Computed values

[r2SCAN] GeC3 (Imm2): mean bond length at the C site for 4-fold coordination = 1.728 Å